Calculated properties

Formula	Space group	Case	Functional	Remark	Result
CaTe2	I4/mcm	electrons	r²SCAN + SOC	The undoped crystal's own electrons and holes change the coefficient by 10 μV/K or more up to 10¹⁸ per cm³ at 300 K, up to 10¹⁹ at 600 K and up to 10²⁰ at 900 K, and the second set's often at heavier doping and lower temperature too. Those values hang on the gap, and on giving electrons and holes the same relaxation time. r2SCAN usually makes a gap too narrow. HSE06 gives these bands a gap of 0.58 eV	Seebeck coefficient at room temperature and a carrier concentration of 1e+18 cm⁻³ -600 μV/K; Seebeck coefficient at room temperature and a carrier concentration of 1e+19 cm⁻³ -439 μV/K; Seebeck coefficient at room temperature and a carrier concentration of 1e+20 cm⁻³ -252 μV/K; Seebeck coefficient at room temperature and a carrier concentration of 1e+21 cm⁻³ -111 μV/K
tetragonal Pd7InSi2	I4/mmm, No. 139	-	r2SCAN	-	average imaginary part of the interband relative permittivity (800–2500 nm) 38
orthorhombic GeO	Pca2_1, No. 29	interstitial oxygen, in the growth limit that most favours this defect	r²SCAN+rVV10 with HSE06 band edges	further charges may be stable	formation energy E_f of the defect with charge 0 for a Fermi level at the top of the valence band 1.32 eV; formation energy E_f of the defect with charge -2 for a Fermi level at the top of the valence band 3.99 eV
monoclinic Ba3In2Al	P2_1/c, No. 14	-	r2SCAN	-	density of states at the Fermi energy 0.60 per eV per atom
orthorhombic Mn2Au3Zn	Cmmm, No. 65	-	r2SCAN	-	maximum ρλ over the transport axes 13.7 ×10⁻¹⁶ Ω m²; transport spin polarization 12 %
orthorhombic SiH3Cl	Pmn2_1, No. 31	-	r²SCAN+D3(BJ)	without LO-TO splitting	highest Γ-point phonon frequency 2289 cm^-1
(110) tetragonal LiCa2C3H surface	P4/mbm, No. 127	terminated by Ca over C, from the bulk band edges	r2SCAN	-	surface electron affinity χ 1.65 eV
Sr2GaSiP	P21/m	Si vacancy, in the growth that favours it most	r²SCAN+rVV10 with HSE06 band edges	further charges may be stable	formation energy E_f of the defect with charge +4 for a Fermi level at the top of the valence band 2.08 eV; formation energy E_f of the defect with charge +3 for a Fermi level at the top of the valence band 1.52 eV; formation energy E_f of the defect with charge +2 for a Fermi level at the top of the valence band 1.14 eV; formation energy E_f of the defect with charge +1 for a Fermi level at the top of the valence band 1.53 eV; formation energy E_f of the defect with charge 0 for a Fermi level at the top of the valence band 1.96 eV
BeSnP2	I-42d	neutral Sn vacancy, Sn-rich	r2SCAN	ends as P on Sn's site beside a vacancy of P	change in net magnetic moment 0.0 μB
monoclinic Bi2ZnVO6	Cm, No. 8	-	r²SCAN+U	-	⟨μ_spin(V)⟩ including induced moments 1 μB
hexagonal Cs2RbBi	P6_3/mmc, No. 194	-	r²SCAN+rVV10	-	total magnetic moment per atom 0.00 μ_B/atom
trigonal Rb3As5O9	P31m, No. 157	-	r2SCAN	-	electron band mass 0.66 m₀